r2SCAN+rVV10 gives tin-119 Mössbauer spectra of Sn2Na2KCl7 in Imm2 an isomer shift against CaSnO3 or SnO2 (Sn) of 4.05 mm/s, a quadrupole splitting (Sn) of 0.67 mm/s, a field gradient Vzz (Sn) of -8.14 ×10²¹ V/m² and a field gradient's asymmetry (Sn) of 0.02.
r2SCAN predicts that tin-119 Mössbauer spectra of SnAg2Ba in R-3m has an isomer shift against CaSnO3 or SnO2 (Sn) of 1.77 mm/s, a quadrupole splitting (Sn) of 0.48 mm/s, a field gradient Vzz (Sn) of -5.81 ×10²¹ V/m² and a field gradient's asymmetry (Sn) of 0.00.
r2SCAN+rVV10 gives tin-119 Mössbauer spectra of SnRb2I5 in Cm an isomer shift against CaSnO3 or SnO2 (Sn) of 2.99 mm/s, a quadrupole splitting (Sn) of 0.41 mm/s, a field gradient Vzz (Sn) of -4.82 ×10²¹ V/m² and a field gradient's asymmetry (Sn) of 0.38.
r2SCAN predicts that tin-119 Mössbauer spectra of SnGaSc4N2 in P-6m2 has an isomer shift against CaSnO3 or SnO2 (Sn) of 2.13 mm/s, a quadrupole splitting (Sn) of 2.72 mm/s, a field gradient Vzz (Sn) of -32.8 ×10²¹ V/m² and a field gradient's asymmetry (Sn) of 0.00.
r2SCAN predicts that tin-119 Mössbauer spectra of SnZnAgZr in Pmmm has an isomer shift against CaSnO3 or SnO2 (Sn) of 1.85 mm/s, a quadrupole splitting (Sn) of -1.94 mm/s, a field gradient Vzz (Sn) of 23.4 ×10²¹ V/m² and a field gradient's asymmetry (Sn) of 0.15.
r2SCAN gives tin-119 Mössbauer spectra of SnKCsF6 in P312 an isomer shift against CaSnO3 or SnO2 (Sn) of -0.26 mm/s, a quadrupole splitting (Sn) of -0.15 mm/s, a field gradient Vzz (Sn) of 1.79 ×10²¹ V/m² and a field gradient's asymmetry (Sn) of 0.00.
r2SCAN gives tin-119 Mössbauer spectra of SnIn2PtIr2Y3 in Amm2 an isomer shift against CaSnO3 or SnO2 (Sn) of 1.66 mm/s, a quadrupole splitting (Sn) of 0.66 mm/s, a field gradient Vzz (Sn) of -7.33 ×10²¹ V/m² and a field gradient's asymmetry (Sn) of 0.72.
r2SCAN gives tin-119 Mössbauer spectra of SnZr3C2 in P63/mmc an isomer shift against CaSnO3 or SnO2 (Sn) of 2.08 mm/s, a quadrupole splitting (Sn) of 2.60 mm/s, a field gradient Vzz (Sn) of -31.3 ×10²¹ V/m² and a field gradient's asymmetry (Sn) of 0.00.